Simulation summary

BaSi$_{7}$P$_{10}$ [P1] by HSE06 with spin-orbit coupling -> density-of-states mass of the n side's electrons 0.59 mₑ, calculated excess of its least direct gap over that gap 0.11 eV
Mg$_{4}$HgS$_{5}$ [R3m] by HSE06 with spin-orbit coupling -> density-of-states mass of the n side's electrons 0.33 mₑ, calculated excess of its least direct gap over that gap 0.01 eV